DFT results

Calculations on Mg2Pd3Zn (P4/mmm, no. 123) with PBEsol yield a bulk modulus B of 120 GPa.

With HSE06, we obtain for F on O's site in Bi2Ti4O11 (C2/c) (site 8f at 0.18 0.26 0.72) (remark: further charges may be stable) a donor level (+/0) above Ev of 3.60 eV and a donor level (+/0) below Ec of 0.00 eV.

With r²SCAN, we obtain for YAM (P2_1/c, no. 14) a CB effective mass me* at 8° from the a* direction of 0.49 m_e and a conduction-band effective mass normal to that direction of 0.54 m_e.

With r²SCAN, we obtain for BaAg4Ge2 (Cmmm, no. 65) an elastic modulus c44 of 39.3 GPa, an elastic modulus c55 of 20.6 GPa and an elastic modulus c66 of 32.9 GPa.

With HSE06, we obtain for Al on Ti's site in Zn2Ti3O8 (P4332) (remark: further charges may be stable) a transition level (+/−) above Ev of 1.02 eV and a transition level (+/−) below Ec of 3.39 eV.

Calculations on copper sulfate (P2_1/m, no. 11) with r2SCAN+rVV10 yield a square root of the a-axis mean-square displacement of Cu at 298 K of 0.130 angstrom, an rms displacement of Cu along the b axis at 298 K of 0.121 angstrom, a Cu c-axis RMS displacement at 298 K of 0.132 angstrom, a square root of the a-axis mean-square displacement of S at 298 K of 0.104 angstrom, an rms displacement of S along the b axis at 298 K of 0.117 angstrom and a S c-axis RMS displacement at 298 K of 0.111 angstrom.

With r²SCAN, we obtain for Mg2Zn3Ga8 (C2/m, no. 12) an unscreened plasma energy of the conduction electrons of 4.69 eV, a smallest eigenvalue of the unscreened plasma frequency tensor of 4.03 eV, a lowest plasmon frequency of 13.38 eV, a plasmonic figure of merit −ε′/ε″ at 633 nm of 0.37, a solar absorptivity of the opaque material of 27 % and a T_lum (film thickness 10 nm) of 9 %.

Calculations on Ag2PdF4 (I4/mmm, no. 139) with r²SCAN yield a convex hull distance ΔE_hull of 39 meV atom⁻¹, a cohesion energy of 3.16 eV atom⁻¹ and a ρ of 6.30 g cm⁻³.

Calculations on a Mg_In center in InAl2Sb3 (Cc, no. 9) (at the allowed chemical potentials that minimize its formation energy) with r2SCAN+rVV10 with HSE06 band edges yield a formation energy E_f of the defect with charge 0 for a Fermi level at the top of the valence band of 0.86 eV and a formation energy E_f of the defect with charge -1 for a Fermi level at the top of the valence band of 0.89 eV.

Calculations on carbon-vacancy-assisted migration of carbon-site silicon in diamond-cubic carbon (Fd-3m, no. 227) (doubly negative) with r²SCAN yield a migration barrier in all three dimensions of 7.83 eV.

Calculations on Fr2TlMo3F12 (R-3m, no. 166) with HSE06 yield a largest sphere-integrated Mo moment magnitude of 1.70 μ_B.

With AM05, we obtain for Cu4Zn2SiGeSe5S3 (P1, no. 1) an average electron effective mass of 0.11 m_e.

Calculations on Li3Hg2Tl (P4/mmm, no. 123) with r²SCAN yield a density of states at the Fermi energy of 0.29 per eV per atom.

Calculations on Tl3Tb2BiSe6 (C2/m, no. 12) with r2SCAN+rVV10 (remark: 4f levels left out) yield a convex hull distance ΔE_hull of 2 meV atom⁻¹, a ρ of 7.71 g cm⁻³ and a SOC-corrected formation energy of -1.187 eV atom⁻¹.

Calculations on CaCu2O3 (Pmmn, no. 59) with Boltzmann equation in r2SCAN+U (remark: without scattering by spins) yield a ratio of maximum to minimum directional lattice thermal conductivity at 300 K from the Boltzmann transport equation with r2SCAN+U of 2.78, a minimum over directions of the lattice thermal conductivity κl at 300 K from Boltzmann transport using r2SCAN with a Hubbard U correction of 3.88 W/(m K) and an average lattice thermal conductivity at 300 K (r2SCAN+U) of 8.03 W/(m K).

Calculations on K3Nb3O6(BO3)2 (P31m, no. 157) with r²SCAN (remark: signs depend on the cell's orientation) yield a r33 (ionic) of -31.6 pm/V, a r13 (ionic) of -5.52 pm/V, a r51 (ionic) of -5.18 pm/V and a r11 (ionic) of -0.53 pm/V.